{"compound": "4H-silicon carbide", "space_group": "P63mc", "system": "Al–O complex (AlSi–OC)", "method": "r2SCAN", "charge-state transition level (0/1+) referenced to the VBM [eV]": 2.17, "charge-state transition level (1−/0) referenced to the VBM [eV]": 2.47}
{"compound": "α-tin selenide", "space_group": "Pnma", "system": "Se vacancy defect (VSe)", "method": "r²SCAN+rVV10 with HSE06 band edges", "remark": "further charges may be stable", "charge-state transition level (0/2+) referenced to the VBM [eV]": 0.55, "charge-state transition level (0/2+) under the CBM [eV]": 0.49}
{"compound": "Dy2O3", "space_group": "Ia-3", "system": "interstitial W", "method": "HSE06", "remark": "further charges may be stable; 4f levels left out", "charge-state transition level (4+/5+) referenced to the VBM [eV]": 1.66, "charge-state transition level (4+/5+) under the CBM [eV]": 3.83, "charge-state transition level (3+/4+) referenced to the VBM [eV]": 1.90, "charge-state transition level (3+/4+) under the CBM [eV]": 3.58, "charge-state transition level (2+/3+) referenced to the VBM [eV]": 3.16}
{"compound": "AgAlP2S6", "space_group": "Fdd2", "system": "Cl on S's site, site 16b at 0.03 0.27 0.66", "method": "r²SCAN with HSE06 band edges", "charge-state transition level (1−/1+) referenced to the VBM [eV]": 1.52, "charge-state transition level (1−/1+) under the CBM [eV]": 1.64}
{"compound": "zinc-blende ZnSe", "space_group": "F-43m", "system": "La atom occupying a Zn lattice site (LaZn)", "method": "DD-RSH-CAM", "charge-state transition level (0/1+) referenced to the VBM [eV]": 3.04, "charge-state transition level (0/1+) under the CBM [eV]": 0.02}
{"compound": "CsHoZnTe3", "space_group": "Cmcm", "system": "Al on Zn's site", "method": "r²SCAN+rVV10 with HSE06 band edges", "remark": "4f levels left out", "charge-state transition level (1−/1+) referenced to the VBM [eV]": 1.90, "charge-state transition level (1−/1+) under the CBM [eV]": 0.18}
{"compound": "orthorhombic CsYCdSe3", "space_group": "Cmcm", "system": "N atom occupying a Se lattice site (NSe), on the 4c site with fractional coordinates (0, 0.94, 0.25)", "method": "DD-RSH-CAM", "charge-state transition level (2+/3+) referenced to the VBM [eV]": 0.28, "charge-state transition level (2+/3+) under the CBM [eV]": 3.50, "charge-state transition level (1−/0) referenced to the VBM [eV]": 1.11, "charge-state transition level (1−/0) under the CBM [eV]": 2.67}
{"compound": "stannite copper cadmium tin selenide", "space_group": "I-42m", "system": "Sn vacancy defect (VSn)", "method": "r²SCAN with HSE06 band edges", "charge-state transition level (1+/2+) referenced to the VBM [eV]": 0.33, "charge-state transition level (1+/2+) under the CBM [eV]": 0.28}
{"compound": "monoclinic C22H14 (pentacene)", "space_group": "P21", "system": "P atom occupying a C lattice site (PC), 2a position with (x, y, z) = (0.4, 0.46, 0.58)", "method": "r²SCAN+rVV10 with HSE06 band edges", "charge-state transition level (0/1+) referenced to the VBM [eV]": 0.59, "charge-state transition level (0/1+) under the CBM [eV]": 2.38, "charge-state transition level (1−/0) referenced to the VBM [eV]": 2.46, "charge-state transition level (1−/0) under the CBM [eV]": 0.50}
{"compound": "orthorhombic magnesium silicon nitride", "system": "Li atom occupying a Mg lattice site (LiMg)", "method": "DD-RSH-CAM", "remark": "further charges may be stable", "charge-state transition level (1−/0) referenced to the VBM [eV]": 1.47, "charge-state transition level (1−/0) under the CBM [eV]": 4.98}
{"compound": "baddeleyite (zirconia)", "system": "Mg–Ta complex (MgZr–TaZr)", "method": "HSE06", "charge-state transition level (2−/1−) referenced to the VBM [eV]": 4.96, "charge-state transition level (2−/1−) under the CBM [eV]": 0.24}
{"compound": "rhombohedral RhGeTe3", "space_group": "R-3", "system": "Br atom occupying a Te lattice site (BrTe)", "method": "r²SCAN+rVV10 with HSE06 band edges", "charge-state transition level (1−/1+) referenced to the VBM [eV]": 0.40, "charge-state transition level (1−/1+) under the CBM [eV]": 0.19}
{"compound": "wurtzite ZnO", "space_group": "P63mc", "system": "In on Zn's site next to a vacancy of Zn", "method": "PBE0", "charge-state transition level (0/1+) referenced to the VBM [eV]": 0.79, "charge-state transition level (1−/0) referenced to the VBM [eV]": 1.17}
{"compound": "c-zirconium(IV) nitride", "space_group": "I-43d", "system": "Si atom occupying a N lattice site (SiN)", "method": "DD-RSH-CAM", "charge-state transition level (1+/3+) referenced to the VBM [eV]": 0.99, "charge-state transition level (1+/3+) under the CBM [eV]": 0.46, "charge-state transition level (1−/1+) referenced to the VBM [eV]": 1.28, "charge-state transition level (1−/1+) under the CBM [eV]": 0.17}
{"compound": "monoclinic Sr6SeS5", "space_group": "C2/m", "system": "S vacancy defect (VS), Wyckoff position 4g (0, 0.33, 0)", "method": "r²SCAN+rVV10 with HSE06 band edges", "remark": "further charges may be stable", "charge-state transition level (1+/2+) referenced to the VBM [eV]": 1.57, "charge-state transition level (1+/2+) under the CBM [eV]": 1.78, "charge-state transition level (0/1+) referenced to the VBM [eV]": 2.86, "charge-state transition level (0/1+) under the CBM [eV]": 0.50}
{"compound": "tetragonal Ag2GaBS4", "space_group": "I-4", "system": "B vacancy defect (VB)", "method": "r²SCAN with HSE06 band edges", "charge-state transition level (1+/2+) referenced to the VBM [eV]": 0.16, "charge-state transition level (1+/2+) under the CBM [eV]": 2.66, "charge-state transition level (1−/1+) referenced to the VBM [eV]": 0.70, "charge-state transition level (1−/1+) under the CBM [eV]": 2.12, "charge-state transition level (3−/1−) referenced to the VBM [eV]": 1.38, "charge-state transition level (3−/1−) under the CBM [eV]": 1.44}
{"compound": "monoclinic C2H9BKN", "space_group": "P21/c", "system": "Si atom occupying a N lattice site (SiN)", "method": "r²SCAN+rVV10 with HSE06 band edges", "charge-state transition level (0/1+) referenced to the VBM [eV]": 1.03, "charge-state transition level (0/1+) under the CBM [eV]": 3.99, "charge-state transition level (1−/0) referenced to the VBM [eV]": 3.64, "charge-state transition level (1−/0) under the CBM [eV]": 1.38}
{"compound": "alpha-NaFeO2-type potassium bismuth sulfide", "system": "native Bi interstitial (Bi_i)", "method": "r²SCAN+rVV10 with HSE06 band edges", "remark": "further charges may be stable", "charge-state transition level (1+/3+) referenced to the VBM [eV]": 0.94, "charge-state transition level (1+/3+) under the CBM [eV]": 1.19}
{"compound": "beta-antimony trioxide", "system": "Al atom occupying a Sb lattice site (AlSb)", "method": "HSE06", "remark": "further charges may be stable", "charge-state transition level (2−/0) referenced to the VBM [eV]": 2.76, "charge-state transition level (2−/0) under the CBM [eV]": 0.44}
{"compound": "monoclinic Na2Cu4S3", "space_group": "C2/m", "system": "Na vacancy defect (VNa), on the 4i (0.31, 0, 0.16) site", "method": "HSE06", "charge-state transition level (1−/0) referenced to the VBM [eV]": 0.03, "charge-state transition level (1−/0) under the CBM [eV]": 0.74}
{"compound": "triclinic La3Mo4O16F", "space_group": "P-1", "system": "Zr atom occupying a La lattice site (ZrLa), on the 2i (0.22, 0.72, 0.38) site", "method": "DD-RSH-CAM", "remark": "further charges may be stable", "charge-state transition level (0/1+) referenced to the VBM [eV]": 5.20, "charge-state transition level (0/1+) under the CBM [eV]": 1.56, "charge-state transition level (1−/0) referenced to the VBM [eV]": 6.74, "charge-state transition level (1−/0) under the CBM [eV]": 0.02}
{"compound": "chalcopyrite Ga2AsP", "space_group": "I-42d", "system": "Mg on Ga's site", "method": "DD-RSH-CAM", "charge-state transition level (1−/0) referenced to the VBM [eV]": 0.04, "charge-state transition level (1−/0) under the CBM [eV]": 2.09}
{"compound": "HfZrO4 (HZO)", "space_group": "Pc", "system": "Si–O complex (Si_Hf–O_i), compositionally ordered alloy", "method": "PBE0", "remark": "some electrons of Si_Hf–O_i(-4) may be the host's own; Si_Hf–O_i(-4) may not be converged", "charge-state transition level (4−/2−) referenced to the VBM [eV]": 5.67}
{"compound": "monoclinic Zr3O3N2", "space_group": "Cm", "system": "native Zr interstitial (Zr_i)", "method": "HSE06", "charge-state transition level (3+/4+) referenced to the VBM [eV]": 2.35, "charge-state transition level (3+/4+) under the CBM [eV]": 1.53, "charge-state transition level (2+/3+) referenced to the VBM [eV]": 2.63, "charge-state transition level (2+/3+) under the CBM [eV]": 1.25}
{"compound": "layered perovskite strontium orthotitanate", "system": "H at an interstitial site (H_i)", "method": "r²SCAN with HSE06 band edges", "remark": "further charges may be stable", "charge-state transition level (1−/1+) referenced to the VBM [eV]": 3.42, "charge-state transition level (1−/1+) under the CBM [eV]": 0.10}
{"compound": "rhombohedral LaMg3Bi3", "space_group": "R-3", "system": "Te atom occupying a Bi lattice site (TeBi)", "method": "HSE06", "remark": "further charges may be stable", "charge-state transition level (0/1+) referenced to the VBM [eV]": 1.03, "charge-state transition level (0/1+) under the CBM [eV]": 0.01}
{"compound": "sillenite Bi12TiO20", "system": "Bi vacancy defect (VBi)", "method": "r²SCAN with HSE06 band edges", "charge-state transition level (1+/2+) referenced to the VBM [eV]": 0.57, "charge-state transition level (1+/2+) under the CBM [eV]": 2.96, "charge-state transition level (0/1+) referenced to the VBM [eV]": 1.12, "charge-state transition level (0/1+) under the CBM [eV]": 2.41}
{"compound": "monoclinic Ge3F8", "space_group": "P21/c", "system": "F vacancy defect (VF), Wyckoff 4e, x = 0.33, y = 0.19, z = 0.04", "method": "HSE06", "charge-state transition level (1−/1+) referenced to the VBM [eV]": 2.91, "charge-state transition level (1−/1+) under the CBM [eV]": 2.96}
{"compound": "rhombohedral KDyS2", "space_group": "R-3m", "system": "Dy vacancy defect (VDy)", "method": "r²SCAN+rVV10 with HSE06 band edges", "remark": "further charges may be stable; 4f levels left out", "charge-state transition level (1+/3+) referenced to the VBM [eV]": 0.36, "charge-state transition level (1+/3+) under the CBM [eV]": 2.85, "charge-state transition level (3−/2−) referenced to the VBM [eV]": 1.60, "charge-state transition level (3−/2−) under the CBM [eV]": 1.62}
{"compound": "orthorhombic WO2Cl2 (tungsten dichloride dioxide)", "space_group": "Pmc21", "system": "O vacancy defect (VO), 2a position with (x, y, z) = (0, 0.01, 0.23)", "method": "HSE06", "remark": "further charges may be stable", "charge-state transition level (1+/2+) referenced to the VBM [eV]": 2.01, "charge-state transition level (1+/2+) under the CBM [eV]": 1.18}
{"compound": "Sr3WN4", "space_group": "Pmn21", "system": "Li on Sr's site, site 2a at 0 0.14 0", "method": "r²SCAN with HSE06 band edges", "remark": "further charges may be stable", "charge-state transition level (1−/0) referenced to the VBM [eV]": 0.58, "charge-state transition level (1−/0) under the CBM [eV]": 2.55}
{"compound": "YOF", "space_group": "P21/c", "system": "Hf on Y's site", "method": "r²SCAN with HSE06 band edges", "charge-state transition level (0/1+) referenced to the VBM [eV]": 5.71, "charge-state transition level (0/1+) under the CBM [eV]": 0.95, "charge-state transition level (1−/0) referenced to the VBM [eV]": 5.96, "charge-state transition level (1−/0) under the CBM [eV]": 0.70}